- VCoPt3 (space group C2/c): r²SCAN average Bader volume of V 9.1 Å3, average Bader volume of Co 10.5 Å3, average Bader volume of Pt 17.0 Å3
- C2A (space group Ima2): Boltzmann equation in r2SCAN relative coherence contribution to the lattice thermal conductivity at 300 K (BTE, r2SCAN) 16.00 %, κL anisotropy (max/min) at 300 K from the r²SCAN phonon BTE 1.33, lowest principal lattice thermal conductivity at 300 K from the phonon Boltzmann equation with r2SCAN force constants 4.67 W/m-K, mean fractional phonon linewidth at T = 300 K from r²SCAN Boltzmann transport calculations 3.30 %, average κL (r2SCAN, 300 K) 5.46 W/m-K
- Al2FePt9 (space group P4/mmm): r²SCAN plasma energy 3.89 eV, rms electron group velocity at EF 3.59 ×10⁵ m/s, product of resistivity and mean free path 12.6 ×10⁻¹⁶ Ω m², min. plasma freq. 3.63 eV, plasma frequency along the direction where it is highest 4.01 eV, ρλ along the most favorable axis 11.8 ×10⁻¹⁶ Ω m²
- Zr4C2Bi (space group R-3m): r²SCAN Zr 4d projected DOS at the Fermi level (states/eV per Zr atom) 0.55, C 2p projected DOS at the Fermi level (states/eV per C atom) 0.089, Bi 6s projected DOS at the Fermi level (states/eV per Bi atom) 0.029, Bi 6p projected DOS at the Fermi level (states/eV per Bi atom) 0.37
- α-copper(I) gallium oxide, temperature: 300: Boltzmann equation in r2SCAN mean κ_lat at T = 300 K obtained by solving the phonon Boltzmann equation with r2SCAN force constants 29.50 W/m-K, lowest principal lattice thermal conductivity at 300 K from the phonon Boltzmann equation with r2SCAN force constants 23.17 W/m-K, κL anisotropy (max/min) at 300 K from the r²SCAN phonon BTE 1.82, mean fractional phonon linewidth at T = 300 K from r²SCAN Boltzmann transport calculations 1.82 %, relative coherence contribution to the lattice thermal conductivity at 300 K (BTE, r2SCAN) 0.48 %
- vanadium metal (space group Pmma): r²SCAN percentage lattice strain Δa/a at 1% volume dilatation 0.36, percent change in lattice parameter b per 1% change in volume 0.32, percent expansion of the c axis for 1% volume expansion 0.32
- Na2HfI6 (space group R-3), sheet, 1 layer: HSE06+D3 surface ionization potential (IP) 7.19 eV
- Ba13Sn8Si6As22 (space group I-42m), Sn vacancy: r2SCAN+rVV10 with HSE06 band edges no-phonon line energy for electron trapping by the defect in charge state -1 0.77 eV, Franck-Condon shift dFC for capture of an electron by a center of charge -1 0.17 eV, average phonon energy ⟨ħω⟩ for electron trapping at a defect of charge -1 15 meV, Huang–Rhys factor S (lower bound, electron capture, q = -1) 11.1, classical electron capture barrier ΔEb (initial charge -1) 0.54 eV, vertical emission energy for radiative electron capture by the -1 state 0.60 eV
- Cu2O2Sr (space group I4_1/amd), vacant oxygen site, defect formation energy minimized over growth conditions: r2SCAN with HSE06 band edges (remark: further charges may be stable) formation energy ΔEf with the Fermi level at the center of the bandgap 2.59 eV
- double perovskite Ba2MgMoO6, valence-band holes: HSE06 with spin–orbit coupling Seebeck coefficient S at T = 900 K and doping concentration 1e+18 cm⁻³ 858 μV K⁻¹, Seebeck coefficient S at T = 900 K and doping concentration 1e+19 cm⁻³ 659 μV K⁻¹, Seebeck coefficient S at T = 900 K and doping concentration 1e+20 cm⁻³ 461 μV K⁻¹, Seebeck coefficient S at T = 900 K and doping concentration 1e+21 cm⁻³ 263 μV K⁻¹
- S51Ge23As20In6 glass: r2SCAN+rVV10 (remark: a learned potential made the glass) mass density ρm 3.58 g/cm^3
- MoNi2Rh (space group Pnma): r²SCAN ε″ (interband, 0.5 eV) 70, ε″ (interband, 0.75 eV) 75, ε″ (interband, 1 eV) 58, ε″ (interband, 1.25 eV) 45, ε″ (interband, 1.5 eV) 43, ε″ (interband, 2 eV) 50
- Ac2PtN3 (space group Immm): r2SCAN+rVV10 volume per atom 16.8 Å^3/atom
- CLa2Mg2Sb2 (space group I4/mmm): LDA DOS near EF (about ±0.2 eV) 0.228 states/eV per atom
- Bi2Cs3Cu3O6 (space group R-3m): r2SCAN+rVV10 volume per atom 22.4 Å^3/atom
- R-3 YI3(0001) on Fm-3m GeTe(111): r2SCAN+rVV10 with HSE06 band edges hole barrier from YI3 into GeTe -2.51 eV, electron barrier from GeTe into YI3 0.584 eV
- Mn3P4 (space group C2/m): HSE06 calculated band gap 0.00 eV
- La6O5Se9Ti3 (space group C2/m): HSE06 largest unsigned sphere-projected magnetic moment among titanium sites 0.64 μB
- AuPTe (space group Cm), -1.2% [010] uniaxial strain: MGGAC (remark: doubtful) mean Fermi speed 6.844 10⁵ m/s
- BaIn2Sn3 (space group P6/mmm): r²SCAN CIELAB lightness 90, a* (CIELAB colour) 0.00, b* (CIELAB color) 3, chroma in the CIE L*a*b* colour space 3
- AgPd12Zr3 (space group P4/mmm): r²SCAN volume per atom 15.9 Å^3/atom
- Co2NiTa (space group I-4m2), (100)-oriented surface, 5.4 Å thick layer: PBEsol surface energy per unit area 3.21 J m⁻²
- Ni3Ti4V (space group P4/mmm): r²SCAN shortest Ti–Ni distance 2.59 Å, shortest Ti–V distance 2.70 Å
- AsBiLa2O6 (space group Cmc2_1): r2SCAN shifted to the HSE06 gap threshold energy for direct absorption of 1 per micrometer 4.00 eV, calculated absorption threshold measured from the band-gap energy 0.52 eV, threshold energy for direct absorption of 10 per micrometer 4.63 eV, α at 589 nm (direct transitions only) 0.00 per μm, ideal solar cell efficiency for a 0.5 μm thick absorber with direct absorption only 0.1 %